Simulation summary

AgGeN (space group P6_3mc)
functional: PET-OMat-S (machine-learned potential)
unit cell volume (Z = 2): 88.61 Å³
volume per atom: 14.77 Å³

C54 TiSi2 (space group Fddd)
functional: r2SCAN+D3(BJ)
unit cell volume (Z = 8): 328.5 Å³
volume per atom: 13.69 Å³

GaBa2SbS5 (space group Cmc2_1)
functional: r2SCAN+rVV10
unit cell volume (36 atoms): 937.8 Å³

Pb3SSeTe (space group P3m1)
functional: PET-OMat-S (machine-learned potential)
unit cell volume (Z = 1): 184.2 Å³